| Compound | Symmetry | experiment | Method | Result |
|---|---|---|---|---|
| Ba2NiMnO6 | R-3m | - | DFT (r2SCAN) | ρ_calc 6.36 g cm⁻³; energy above the convex hull of competing phases 72 meV atom⁻¹; cohesion energy 5.12 eV atom⁻¹; density of states at the Fermi energy 0.35 per eV per atom |
| jadeite-type NaAlGe2O6 | C2/c | - | DFT (r2SCAN) | ρ_calc 4.37 g cm⁻³; cohesion energy 5.20 eV atom⁻¹ |
| Li2CePt2As2 | R-3m | - | DFT (r2SCAN) | ρ_calc 9.19 g cm⁻³; cohesion energy 4.49 eV atom⁻¹; density of states at the Fermi energy 0.51 per eV per atom |
| orthorhombic Bi1 Br1 O2 Pd1 | Cmcm | - | r2SCAN+rVV10 | ρ_calc 7.79 g cm⁻³; energy above the convex hull of competing phases 151 meV atom⁻¹; cohesion energy 3.70 eV atom⁻¹ |
| cubic Mn1 Ni1 Sn1 | F-43m | - | DFT (r2SCAN) | ρ_calc 7.52 g cm⁻³; energy above the convex hull of competing phases -5 meV atom⁻¹; cohesion energy 3.91 eV atom⁻¹; density of states at the Fermi energy 0.60 per eV per atom |
| Li12O5N2 | Pmmm | - | DFT (r2SCAN) | ρ_calc 1.98 g cm⁻³; cohesion energy 3.83 eV atom⁻¹ |
| tetragonal As1 Fe2 Mn1 | P4/mmm | - | DFT (r2SCAN) | ρ_calc 7.71 g cm⁻³; cohesion energy 3.92 eV atom⁻¹; density of states at the Fermi energy 0.681 per eV per atom |
| rhombohedral B2 Ca1 O6 Sn1 | R-3 | density = 4.2 g/cm³ (nordenskiöldine) | DFT (r2SCAN) | ρ_calc 4.17 g cm⁻³; energy above the convex hull of competing phases -16 meV atom⁻¹; cohesion energy 6.11 eV atom⁻¹ |